| crystal | symmetry | functional | result |
|---|---|---|---|
| Te2Se | R3m | r2SCAN+D3(BJ) | unit cell volume (hexagonal axes) 277.8 Å³; number of atoms in the cell 9 |
| Ni-Cu compound Ni₃Cu | Pmmm, No. 47 | PET-OMat-S (machine-learned potential) | unit cell volume 43.92 Å³; number of atoms in the cell 4 |
| Ga₂In₄Se₅Te | Cm, No. 8 | optB88-vdW | unit cell volume (24 atoms) 734.5 Å³ |
| rock-salt ClTl | - | GGA-PBEsol | unit cell volume (8 atoms) 253.3 Å³ |
| ScCu3Al2 | P63/mmc | r²SCAN | unit cell volume (12 atoms) 173.9 Å³ |
| HfZrPt2Ga4 | Amm2 | r²SCAN | unit cell volume 266.8 Å³; number of formula units Z 2 |
| B₆NpO₁₂ | P1, No. 1 | r2SCAN+rVV10 | unit cell volume (Z = 1) 211.7 Å³ |
| Hf-Au compound HfAu₄ | P2₁/m, No. 11 | r²SCAN | unit cell volume 177.8 Å³; number of formula units Z 2 |